DFT results

At the HSE06 level, MoTeSe (space group No. 164) shows a calculated direct gap E_g^dir of 1.63 eV.
At the vdW-DF3-opt1 level, Cd3N2 (cadmium nitride) (space group No. 164) shows a N(E) within ~0.2 eV of E_F of 0.108 states/eV per atom.
According to r2SCAN+U+rVV10, FrMnBr3 (francium manganese bromide) (space group No. 194) has a Pugh's ratio B/G of 1.96, a P-wave velocity V_P of 2.39 km s⁻¹, a speed of sound (transverse waves) of 1.32 km s⁻¹, a Debye-averaged speed of sound of 1.47 km s⁻¹, a characteristic Debye temperature Θ of 136 K and an amorphous limit of the lattice thermal conductivity of 0.27 W/m-K.
According to PET-OMat-S (machine-learned potential), Al4B2N4AsP (space group No. 8) has a compression modulus of 164 GPa.